Calculated properties

Formula; Space group; Theory; Largest spin moment within a sphere [μB]
MnRhIr6; P4/mmm; r2SCAN meta-GGA; 3.39